First-principles data

crystal & space group & functional & result \\
\hline
GaAl$_3$AsP$_2$Bi & Cm, #8 & GFN1-xTB (tight binding) & conventional cell volume 401.8 Å³; number of atoms in the cell 16; volume per atom 25.11 Å³ \\
Rb3CuPd2F9 & C2/m & r2SCAN+U & unit cell volume 455.7 Å³; number of formula units Z 2; volume per atom 15.19 Å³ \\
YAgBr$_2$Cl$_2$ & Cmmm, #65 & HSEsol & unit cell volume (Z = 2) 345.4 Å³; volume per atom 28.78 Å³ \\
YRu3P4 & Pc & r2SCAN+rVV10 & cell volume V 504.0 Å³; number of formula units Z 4 \\
SnGeTe$_2$ & R3m, #160 & MACE-MPA-0 (machine-learned potential) & unit cell volume (hexagonal axes, 12 atoms) 370.4 Å³ \\
TlPm(SO$_4$)$_2$ & C2/m, #12 & r2SCAN & volume of the conventional unit cell 421.7 Å³; number of formula units Z 2 \\
ZnGeSb$_2$ & P2$_1$/m, #11 & r2SCAN+rVV10 & unit cell volume 226.0 Å³; number of formula units Z 2; volume per atom 28.25 Å³ \\
YAl3O6 & Cmcm & r2SCAN & cell volume V (Z = 4) 436.8 Å³; volume per atom 10.92 Å³ \\
Ra$_4$S$_3$O & C2/m, #12 & PBEsol & cell volume V (16 atoms) 490.9 Å³ \\
AgCdAlS$_3$ (silver cadmium aluminum sulfide) & Cm, #8 & PBEsol & unit cell volume 264.2 Å³; number of atoms in the cell 12; volume per atom 22.02 Å³ \\
K2PbSnGeSe4 & Cm & HSE06 & volume of the unit cell (18 atoms) 541.5 Å³ \\
intermetallic Zr$_2$TiCu$_2$In$_3$ & Amm2, #38 & PET-OMat-S (machine-learned potential) & volume of the conventional unit cell 306.5 Å³; number of atoms in the cell 16 \\
Ba$_2$LaAcO$_4$Cl$_2$ & Amm2, #38 & HSE06 & conventional cell volume 479.8 Å³; number of formula units Z 2 \\
La$_5$BiTe$_4$ (lanthanum bismuth telluride) & I4/mmm, #139 & r2SCAN+rVV10 & conventional cell volume 687.4 Å³; number of atoms in the cell 20 \\
fcc Ar & Fm-3m & HSE06+D3 & volume of the unit cell (4 atoms) 172.0 Å³ \\
cadmium diarsenide & Pna2$_1$, #33 & PET-OMAD-S (machine-learned potential) & cell volume V (Z = 4) 324.7 Å³; volume per atom 27.06 Å³ \\
NaLiCr$_2$Se$_4$ (sodium lithium chromium selenide) & Imma, #74 & r2SCAN & unit-cell volume 623.0 Å³; number of formula units Z 4 \\
Ti7C2N5 & C2/m & LDA & unit-cell volume (Z = 2) 261.1 Å³ \\
Be2SiO4 & I-42m & r2SCAN & unit cell volume (14 atoms) 119.6 Å³; volume per atom 8.540 Å³ \\
Sr$_2$CdSbP & Cmc2$_1$, #36 & r2SCAN+rVV10 & unit-cell volume 599.4 Å³; number of atoms in the cell 20 \\
intermetallic VPd & P4/nmm, #129 & PET-OMat-S (machine-learned potential) & unit-cell volume (4 atoms) 57.54 Å³ \\
Na$_3$(NH)(NH$_2$) & Pm, #6 & r2SCAN & cell volume (Z = 1) 99.44 Å³ \\
Ti$_2$CSi & Pmc2$_1$, #26 & PBEsol & unit cell volume (Z = 2) 92.84 Å³ \\
Pt$_6$AsS$_{11}$ & P2/m, #10 & r2SCAN & cell volume V 686.9 Å³; number of atoms in the cell 36 \\
CuGePS & Pca2$_1$, #29 & r2SCAN & volume of the conventional unit cell (16 atoms) 299.7 Å³; volume per atom 18.73 Å³ \\
Zr4CoBi & P21/m & r2SCAN & unit cell volume (12 atoms) 265.9 Å³; volume per atom 22.16 Å³ \\
intermetallic BiPd & P6$_3$/mmc, #194 & PET-MAD-S 1.6 (machine-learned potential) & volume of the conventional unit cell 90.53 Å³; number of atoms in the cell 4 \\
YbTlSSe & R3m, #160 & PBE & unit cell volume (hexagonal axes) 313.9 Å³; number of atoms in the cell 12 \\
Ga$_3$AlInAsSb$_4$ & Cm, #8 & PET-OMat-S (machine-learned potential) & conventional cell volume 595.8 Å³; number of atoms in the cell 20 \\
intermetallic Ta$_5$Al & C2/m, #12 & BEEF-vdW & unit-cell volume 216.3 Å³; number of atoms in the cell 12 \\
TiVGaN (titanium vanadium gallium nitride) & P$\bar{3}$m1, #164 & r2SCAN & volume of the conventional unit cell 97.60 Å³; number of formula units Z 2 \\
α-antimony telluride & - & r2SCAN+rVV10 & cell volume (hexagonal axes, 15 atoms) 492.6 Å³ \\